Simulation summary

With r2SCAN with HSE06 band edges, we obtain for substitutional fluorine on the oxygen site in In2SnO5 in Cmcm, no. 63 (8f position, fractional coordinates 0, 0.05, 0.12, synthesis conditions most favouring the defect) a defect formation energy ΔHD,q (q = +1, EF = EV) of -2.81 eV and a defect formation energy ΔHD,q (q = 0, EF = EV) of 0.08 eV. Calculations on substitutional oxygen on the antimony site in CdSnSbP in Cc, no. 9 (at the chemical potential limit most favorable to the defect) with r2SCAN+rVV10 with HSE06 band edges yield a defect formation energy ΔHD,q (q = +1, EF = EV) of 1.95 eV, a defect formation energy ΔHD,q (q = 0, EF = EV) of 2.44 eV and a defect formation energy ΔHD,q (q = -1, EF = EV) of 2.69 eV. Calculations on Sn on N's site in MgSnN2 in I-42d (in equilibrium with the phases into which the crystal would decompose) with r2SCAN with HSE06 band edges yield a defect formation energy ΔHD,q (q = +3, EF = EV) of 1.53 eV, a defect formation energy ΔHD,q (q = +2, EF = EV) of 2.75 eV, a defect formation energy ΔHD,q (q = +1, EF = EV) of 3.96 eV, a defect formation energy ΔHD,q (q = 0, EF = EV) of 5.57 eV and a defect formation energy ΔHD,q (q = -1, EF = EV) of 8.20 eV. Calculations on hydrogen at an interstitial site in MgSiAsP in I2_12_12_1, no. 24 (at the chemical potential limit most favorable to the defect) with r2SCAN with HSE06 band edges yield a defect formation energy ΔHD,q (q = +1, EF = EV) of 0.44 eV and a defect formation energy ΔHD,q (q = -1, EF = EV) of 3.10 eV. With r2SCAN with HSE06 band edges, we obtain for substitutional iron on the germanium site in Ag2BeGeS4 in I-4, no. 82 (at the chemical potential limit most favorable to the defect) (remark: further charges may be stable) a defect formation energy ΔHD,q (q = 0, EF = EV) of 0.89 eV, a defect formation energy ΔHD,q (q = -1, EF = EV) of 1.77 eV, a defect formation energy ΔHD,q (q = -2, EF = EV) of 4.25 eV and a defect formation energy ΔHD,q (q = -3, EF = EV) of 7.30 eV. With r2SCAN with HSE06 band edges, we obtain for substitutional fluorine on the oxygen site in Li2PdO2 in Immm, no. 71 (at the chemical potential limit most favorable to the defect) a defect formation energy ΔHD,q (q = +1, EF = EV) of 0.61 eV, a defect formation energy ΔHD,q (q = 0, EF = EV) of 2.28 eV and a defect formation energy ΔHD,q (q = -1, EF = EV) of 4.55 eV. With r2SCAN with HSE06 band edges, we obtain for substitutional fluorine on the selenium site in ullmannite-type BiIrSe (at the chemical potential limit most favorable to the defect) (remark: further charges may be stable) a defect formation energy ΔHD,q (q = +1, EF = EV) of 1.67 eV and a defect formation energy ΔHD,q (q = 0, EF = EV) of 2.83 eV. With r2SCAN with HSE06 band edges, we obtain for Mg on La's site in LaAgOTe in P4/nmm (in the growth that favours it most) a defect formation energy ΔHD,q (q = 0, EF = EV) of 1.80 eV and a defect formation energy ΔHD,q (q = -1, EF = EV) of 1.82 eV. With r2SCAN with HSE06 band edges, we obtain for Sr vacancy in SrCu2O4 in I41/a (in equilibrium with the phases into which the crystal would decompose) (remark: further charges may be stable) a defect formation energy ΔHD,q (q = +2, EF = EV) of 3.82 eV, a defect formation energy ΔHD,q (q = 0, EF = EV) of 5.36 eV and a defect formation energy ΔHD,q (q = -2, EF = EV) of 7.86 eV. With r2SCAN+rVV10 with HSE06 band edges, we obtain for a vacancy on the cadmium sublattice in Mg2CdTe3 in Cc, no. 9 (at the chemical potential limit most favorable to the defect) a defect formation energy ΔHD,q (q = +2, EF = EV) of 1.47 eV, a defect formation energy ΔHD,q (q = 0, EF = EV) of 2.50 eV, a defect formation energy ΔHD,q (q = -1, EF = EV) of 2.81 eV and a defect formation energy ΔHD,q (q = -2, EF = EV) of 4.17 eV. Calculations on a vacancy on the oxygen sublattice in Ba3(BO3)As in P6_3/mmc, no. 194 (at the chemical potential limit most favorable to the defect) with r2SCAN with HSE06 band edges (remark: further charges may be stable) yield a defect formation energy ΔHD,q (q = +2, EF = EV) of 0.19 eV, a defect formation energy ΔHD,q (q = +1, EF = EV) of 0.34 eV and a defect formation energy ΔHD,q (q = 0, EF = EV) of 1.17 eV. Calculations on substitutional oxygen on the sulfur site in IrPS in P2_13, no. 198 (at the chemical potential limit most favorable to the defect) with r2SCAN with HSE06 band edges yield a defect formation energy ΔHD,q (q = 0, EF = EV) of 0.92 eV and a defect formation energy ΔHD,q (q = -1, EF = EV) of 3.69 eV. Calculations on a vacancy on the yttrium sublattice in Rb2YScTe4 in P2/m, no. 10 (at the chemical potential limit most favorable to the defect) with r2SCAN+rVV10 with HSE06 band edges (remark: further charges may be stable) yield a defect formation energy ΔHD,q (q = +1, EF = EV) of 1.64 eV, a defect formation energy ΔHD,q (q = -1, EF = EV) of 3.12 eV, a defect formation energy ΔHD,q (q = -2, EF = EV) of 3.64 eV and a defect formation energy ΔHD,q (q = -3, EF = EV) of 4.66 eV. Calculations on Cr on Ga's site in La3GaO6 in Cmc21 (in the growth that favours it most) with r2SCAN with HSE06 band edges yield a defect formation energy ΔHD,q (q = +3, EF = EV) of -5.27 eV, a defect formation energy ΔHD,q (q = +2, EF = EV) of -4.00 eV, a defect formation energy ΔHD,q (q = +1, EF = EV) of -2.13 eV, a defect formation energy ΔHD,q (q = 0, EF = EV) of 1.30 eV, a defect formation energy ΔHD,q (q = -1, EF = EV) of 5.31 eV and a defect formation energy ΔHD,q (q = -2, EF = EV) of 9.80 eV. With r2SCAN with HSE06 band edges, we obtain for substitutional potassium on the barium site in BaLa2ZnS5 in I4/mcm, no. 140 (at the chemical potential limit most favorable to the defect) (remark: further charges may be stable) a defect formation energy ΔHD,q (q = +1, EF = EV) of 0.76 eV and a defect formation energy ΔHD,q (q = -1, EF = EV) of 1.44 eV. With r2SCAN with HSE06 band edges, we obtain for an yttrium antisite on the scandium site in YScO2Se in P2_1/m, no. 11 (at the chemical potential limit most favorable to the defect) a defect formation energy ΔHD,q (q = +1, EF = EV) of 0.04 eV and a defect formation energy ΔHD,q (q = 0, EF = EV) of 0.07 eV. With r2SCAN with HSE06 band edges, we obtain for substitutional germanium on the antimony site in Hf2Pd2AlSb in I-42d, no. 122 (at the chemical potential limit most favorable to the defect) a defect formation energy ΔHD,q (q = 0, EF = EV) of 1.15 eV and a defect formation energy ΔHD,q (q = -1, EF = EV) of 1.19 eV. Calculations on a vacancy on the copper sublattice in wurtzite-stannite Cu2HgGeS4 in Pmn2_1, no. 31 (at the chemical potential limit most favorable to the defect) with r2SCAN with HSE06 band edges yield a defect formation energy ΔHD,q (q = 0, EF = EV) of 0.80 eV and a defect formation energy ΔHD,q (q = -1, EF = EV) of 0.85 eV. With r2SCAN with HSE06 band edges, we obtain for a lanthanum antisite on the palladium site in LaPdSbO6 in P312, no. 149 (at the chemical potentials of the host's decomposition phases) (remark: further charges may be stable) a defect formation energy ΔHD,q (q = +1, EF = EV) of 3.80 eV, a defect formation energy ΔHD,q (q = 0, EF = EV) of 3.42 eV and a defect formation energy ΔHD,q (q = -1, EF = EV) of 4.16 eV. Calculations on a zinc antisite on the copper site in AgCuZnSiTe4 in I-4, no. 82 (at the chemical potential limit most favorable to the defect) with r2SCAN+rVV10 with HSE06 band edges (remark: further charges may be stable) yield a defect formation energy ΔHD,q (q = +1, EF = EV) of 0.12 eV and a defect formation energy ΔHD,q (q = 0, EF = EV) of 1.09 eV. Calculations on substitutional arsenic on the sulfur site in Zn2P2S6 in C2/m, no. 12 (Wyckoff 8j, (x, y, z) = (0.25, 0.33, 0.25), defect E_f minimized over growth conditions) with r2SCAN+rVV10 with HSE06 band edges (remark: further charges may be stable) yield a defect formation energy ΔHD,q (q = +3, EF = EV) of -0.26 eV, a defect formation energy ΔHD,q (q = +2, EF = EV) of 0.49 eV, a defect formation energy ΔHD,q (q = +1, EF = EV) of 1.04 eV, a defect formation energy ΔHD,q (q = 0, EF = EV) of 1.67 eV and a defect formation energy ΔHD,q (q = -1, EF = EV) of 2.89 eV. Calculations on substitutional fluorine on the oxygen site in AlTaO4 in I4_1md, no. 109 (8b position, fractional coordinates 0, 0.2, 0.25, optimal growth conditions for forming the defect) with r2SCAN with HSE06 band edges (remark: further charges may be stable) yield a defect formation energy ΔHD,q (q = +1, EF = EV) of -3.03 eV and a defect formation energy ΔHD,q (q = 0, EF = EV) of 0.49 eV. Calculations on a vacancy on the lithium sublattice in ferroelectric LiTaO3 in R3c, no. 161 (at the chemical potential limit most favorable to the defect) with r2SCAN with HSE06 band edges (remark: further charges may be stable) yield a defect formation energy ΔHD,q (q = 0, EF = EV) of 2.11 eV and a defect formation energy ΔHD,q (q = -1, EF = EV) of 3.07 eV. Calculations on a calcium antisite on the gallium site in Ca5Ga6O14 in Cmc2_1, no. 36 (8b position, fractional coordinates 0.24, 0.1, 0.27, optimal growth conditions for forming the defect) with r2SCAN with HSE06 band edges (remark: further charges may be stable) yield a defect formation energy ΔHD,q (q = 0, EF = EV) of 2.57 eV and a defect formation energy ΔHD,q (q = -1, EF = EV) of 4.13 eV.